r²SCAN gives Mg2NiIn3 (space group Cmcm) a bare conduction-electron plasma energy Ep of 4.27 eV, a minimum unscreened plasma energy over polarizations of 3.62 eV, a lowest plasmon energy of 11.86 eV, a plasmonic figure of merit −ε′/ε″ at 633 nm of 0.15, an absorptance averaged over the solar spectrum in the opaque limit of 32 % and a daylight transmittance of a 10 nm film of 13 %.

GGA-PBEsol predicts that Au2GaGe2 (space group Cmc2_1) (using the Au2GaSn2 cell parameters) has a bulk modulus K of 31 GPa.

r²SCAN gives the (101) surface of AgNb3O8 (space group Ibam) (ending in half a plane of O over 2 O, from the bulk band edges) a surface IP of 6.96 eV.

HSE predicts that the CaMgSi(001) surface (space group Pnma) (Ca termination above Si, from the bulk band edges) has a surface IP of 2.49 eV.

r²SCAN predicts that Zr3Fe3GaGe2 (space group P-62m) has a volume per atom of 16.4 Å^3/atom.

r2SCAN+U gives the (12-1) surface of La3WO7 (space group P21/m) (ending in O over O and O) a γ_avg of 0.85 J m⁻² and a half the trace of the mean surface stress tensor (tensile positive) of 0.8 N/m.

r²SCAN predicts that ErPdGa (space group Pnma) has a reflectivity for light of wavelength 450 nm of 42 %, a reflectivity for light of wavelength 550 nm of 54 %, a reflectivity for light of wavelength 633 nm of 62 % and a reflectivity for light of wavelength 650 nm of 62 %.

r2SCAN+rVV10 predicts that La6AlTe5 (space group C2/m) has a La-5d N(EF) per eV per La atom of 0.71, a La-4f N(EF) per eV per La atom of 0.12, an Al-3p N(EF) per eV per Al atom of 0.29, a Te-5s N(EF) per eV per Te atom of 0.003 and a Te-5p N(EF) per eV per Te atom of 0.067.

r2SCAN+rVV10 predicts that Tl2ZrI2Br4 (space group C2/m) has a Vzz at the I nucleus of 14.6 ×10²¹ V/m², an I-site field-gradient asymmetry parameter of 0.08, a modulus of the iodine nuclear quadrupole coupling e²Qq/h of 243 MHz, a highest nuclear quadrupole resonance frequency of iodine of 72.8 MHz, a Vzz at the Br nucleus of 8.51 ×10²¹ V/m² and a Br-site field-gradient asymmetry parameter of 0.28.

r²SCAN predicts that MnFe7 (space group Im-3m) has an elastic shear modulus of 81 GPa.

HSE06 with spin–orbit coupling predicts that holes in the valence band of In2Te2Se (space group Cc) has a Seebeck coefficient (1e+18 cm⁻³ doping, 300 K) of 418 μV K⁻¹, a Seebeck coefficient (1e+19 cm⁻³ doping, 300 K) of 233 μV K⁻¹, a Seebeck coefficient (1e+20 cm⁻³ doping, 300 K) of 109 μV K⁻¹ and a Seebeck coefficient (1e+21 cm⁻³ doping, 300 K) of 35 μV K⁻¹.

r2SCAN+rVV10 with HSE06 band edges gives rhombohedral MgCN2 (01-12) with a cubic V3Si (100) overlayer (remark: this method failed a lab check: a barrier's change between two metals on one substrate) an n-type barrier height of 1.71 eV and a p-type barrier height of 3.32 eV.

r²SCAN gives the interface between Al0.5Si0.5O0.39N0.91 and Si (remark: a learned potential made the glass; this method failed its lab check) a density of the dielectric of 2.695 g/cm^3 and a high-frequency dielectric constant of the insulator of 3.423.

HSE gives CaZn2As2 (space group P-3m1) a high-frequency dielectric constant ε∞ of 10.2, an index of refraction of 3.19, a birefringence magnitude of 0.081, a below-gap reflectance of 0.273 and an electronic polarizability volume of 18.7 Å³ per formula unit.

r²SCAN gives NbRhPdCu (space group I-4m2) a modulus of the copper nuclear quadrupole coupling e²Qq/h of 19.1 MHz and a highest nuclear quadrupole resonance frequency of copper of 9.56 MHz.

r2SCAN+D3(BJ) gives GaSeBr (space group P2_1/m) a lowest ω_opt(Γ) (< 0 if imaginary) of 48.16 cm^-1.

r2SCAN with HSE06 band edges predicts that an arsenic antisite on the gallium site in luzonite-type Ga0.75Al0.25As (remark: further charges may be stable) has a no-phonon line energy for hole trapping by the defect in charge state 0 of 0.87 eV, a relaxation energy for hole capture in charge state 0 of 0.10 eV, an Eem (radiative h⁺ capture, initial charge 0) of 0.77 eV and an emission FWHM at 300 K for hole capture in charge state 0 of 0.17 eV.

r2SCAN+U+rVV10 predicts that RbCrVI6 (space group P312) has a depth of the other spin channel's band edge below the valence band maximum of 0.74 eV and an onset of opposite-spin states above the bottom of the conduction band of 1.87 eV.

DFT-LDA predicts that 9R-BaSiO3 has a calculated minimum vertical band gap of 3.708 eV.

r²SCAN predicts that ScCrN2 (space group R-3m) has a modulus of the chromium nuclear quadrupole coupling e²Qq/h of 1.57 MHz, a highest nuclear quadrupole resonance frequency of chromium of 0.864 MHz, a Vzz at the N nucleus of -0.38 ×10²¹ V/m², a N-site field-gradient asymmetry parameter of 0.13, a modulus of the nitrogen nuclear quadrupole coupling e²Qq/h of 0.188 MHz and a highest nuclear quadrupole resonance frequency of nitrogen of 0.148 MHz.

GGA-PBEsol gives ordered In0.75Al0.25P0.25As0.75 (space group R3m) (+1.5% uniaxial deformation along [1-100]) a lowest ω_opt(Γ) (< 0 if imaginary) of 35.79 cm^-1.

r2SCAN+rVV10 gives K3P7 (space group P4_1) a ΔE_hull of 0.0 meV atom⁻¹, a cohesive energy per atom of 3.25 eV atom⁻¹ and a mass per unit volume of 2.01 g/cm^3.

HSE06 with spin–orbit coupling predicts that CB electrons in Ba3Zn6Si4TeO20 (space group C2/m) has a Seebeck coefficient (1e+18 cm⁻³ doping, 600 K) of -477 μV K⁻¹, a Seebeck coefficient (1e+19 cm⁻³ doping, 600 K) of -282 μV K⁻¹ and a Seebeck coefficient (1e+20 cm⁻³ doping, 600 K) of -112 μV K⁻¹.

GGA-PBEsol gives BaCuSnGe2 (space group I4mm) a room-temperature resistivity of 15.1 μΩ-cm.

r2SCAN+rVV10 predicts that C28H24N2O2S (space group C2) has a Vzz at the O nucleus of -14.9 ×10²¹ V/m², an O-site field-gradient asymmetry parameter of 0.16, a modulus of the oxygen nuclear quadrupole coupling e²Qq/h of 9.25 MHz, a highest nuclear quadrupole resonance frequency of oxygen of 2.76 MHz, a Vzz at the N nucleus of -9.62 ×10²¹ V/m² and a N-site field-gradient asymmetry parameter of 0.05.

r2SCAN with HSE06 band edges gives aluminum incorporated on the magnesium sublattice in BaAg2MgV2O8 (space group P-3) (equilibrated with the crystal's decomposition phases) (remark: further charges may be stable) an E_form at the VBM (q = +1) of -1.71 eV and an E_form at the VBM (q = 0) of 1.66 eV.

r²SCAN gives Fe3Co (space group Cmcm) an interband contribution to ε2 at 0.5 eV of 36, an interband contribution to ε2 at 0.75 eV of 28, an interband contribution to ε2 at 1 eV of 25, an interband contribution to ε2 at 1.25 eV of 24, an interband contribution to ε2 at 1.5 eV of 21 and an interband contribution to ε2 at 2 eV of 19.

r²SCAN gives Cu2AlBSe4 (space group I-4) an electron polaron coupling constant α of 0.164, an electron polaron stabilization energy of 7.1 meV, a polaron effective mass m*p (electron) of 0.17 mₑ, a hole Fröhlich coupling constant of 0.347, a polaronic binding energy of a hole of 15 meV and a mean energy of the longitudinal polar phonons of 43 meV.

HSE gives SrO2 (space group Pna2_1) a calculated band gap Eg of 5.65 eV.

r2SCAN+rVV10 predicts that ordered FeTe0.75S0.25 (space group P4mm) has a magnitude of the Fe spin magnetic moment with spin-orbit coupling of 2.99 Bohr magnetons.

r²SCAN gives Ru2Ge (space group Pnma) a magnetic moment of 0.00 μB per atom.

r²SCAN gives La4GaGe2 (space group I-42d) a Vzz at the La nucleus of -8.90 ×10²¹ V/m², a La-site field-gradient asymmetry parameter of 0.10, a modulus of the lanthanum nuclear quadrupole coupling e²Qq/h of 44.3 MHz, a highest nuclear quadrupole resonance frequency of lanthanum of 9.49 MHz, a Vzz at the Ga nucleus of -0.74 ×10²¹ V/m² and a Ga-site field-gradient asymmetry parameter of 0.00.